Calculated properties

crystal  symmetry  method  result
GdMg5Cu2  Immm  r²SCAN  conventional cell volume (Z = 2) 332.3 Å³
tantalum tetraboride  P63/mmc, No. 194  TM  conventional cell volume (Z = 2) 86.05 Å³
RbCaScN2  P-4m2, No. 115  MACE-MPA-0 (machine-learned potential)  conventional cell volume (Z = 1) 119.6 Å³
Nb2W2S7Se  Pm, No. 6  optB88-vdW  conventional cell volume 234.1 Å³; number of atoms in the cell 12; volume per atom 19.51 Å³
GdBiV5O14(AsO4)  C2, No. 5  r²SCAN  conventional cell volume 785.7 Å³; number of atoms in the cell 52
ScZnInO4  R3m, No. 160  SevenNet-0 (machine-learned potential)  conventional cell volume (hexagonal axes) 274.4 Å³; number of formula units Z 3
TiPtNiCd  I-4m2, No. 119  r²SCAN  conventional cell volume (8 atoms) 120.3 Å³
Pd5Sn  R32  SCAN+rVV10  conventional cell volume (hexagonal axes, 18 atoms) 276.8 Å³
TiAgAl  P63/mmc, No. 194  HISS  conventional cell volume (6 atoms) 98.75 Å³; volume per atom 16.46 Å³
TiNb5C4  C2/m, No. 12  r²SCAN  conventional cell volume (20 atoms) 257.2 Å³
AgRa2ReO6  Fm-3m, No. 225  r²SCAN  conventional cell volume 625.9 Å³; number of atoms in the cell 40; volume per atom 15.65 Å³
BeHg3S3Se  R3m  PET-OMAD-S (machine-learned potential)  conventional cell volume (hexagonal axes) 553.6 Å³; number of atoms in the cell 24
Sc2GeSiO7  Cm, No. 8  SevenNet-l3i5 (machine-learned potential)  conventional cell volume (22 atoms) 271.2 Å³
lanthanum fluoride selenide  P63/mmc, No. 194  GGA-PBEsol  conventional cell volume (Z = 2) 122.9 Å³
TiCu5Sn2  P4/mmm, No. 123  r²SCAN  conventional cell volume (8 atoms) 117.0 Å³
Ba2CrSbSO5  I4mm  GGA-PBEsol  conventional cell volume 291.2 Å³; number of formula units Z 2
Mg6Ir4ZnCdSi4  Cm, No. 8  GGA-PBEsol  conventional cell volume 521.0 Å³; number of atoms in the cell 32; volume per atom 16.28 Å³
Mg5TeSe4  Immm, No. 71  MS2  conventional cell volume 427.7 Å³; number of formula units Z 2
CSi5  P3m1, No. 156  GFN1-xTB (tight binding)  conventional cell volume 109.8 Å³; number of atoms in the cell 6; volume per atom 18.30 Å³
CSiGe2  Pmm2, No. 25  r²SCAN  conventional cell volume (Z = 1) 63.69 Å³
MgZnTe2  Pmn21  PET-MAD-S 1.6 (machine-learned potential)  conventional cell volume 248.1 Å³; number of formula units Z 2
Hf2IrAl3  R-3m  DFT-LDA  conventional cell volume (hexagonal axes, 18 atoms) 289.5 Å³; volume per atom 16.08 Å³
Zr7W6O30  P3, No. 143  HSE  conventional cell volume 596.4 Å³; number of atoms in the cell 43; volume per atom 13.87 Å³
Al2AsSb  P3m1, No. 156  TM  conventional cell volume (4 atoms) 102.7 Å³
Li8HfO6  R-3, No. 148  GGA-PBEsol  conventional cell volume (hexagonal axes, 45 atoms) 391.8 Å³
CsBaP  Pnma, No. 62  r²SCAN  conventional cell volume 467.8 Å³; number of atoms in the cell 12; volume per atom 38.98 Å³
NiAg  R-3m, No. 166  r²SCAN  conventional cell volume (hexagonal axes, Z = 3) 83.45 Å³; volume per atom 13.91 Å³
zircon-type holmium phosphate  -  BEEF-vdW  conventional cell volume 292.8 Å³; number of formula units Z 4; volume per atom 12.20 Å³
ZrTaCoNi3  R3m, No. 160  PET-OMat-S (machine-learned potential)  conventional cell volume (hexagonal axes) 240.4 Å³; number of formula units Z 3
B1 sodium fluoride  -  GGA-PBEsol  conventional cell volume (8 atoms) 99.13 Å³; volume per atom 12.39 Å³
LaAcNiO4  I4mm, No. 107  r2SCAN+U+rVV10  conventional cell volume 194.9 Å³; number of atoms in the cell 14
Ni2SeBr2  P63/mmc  r2SCAN+rVV10  conventional cell volume 202.9 Å³; number of formula units Z 2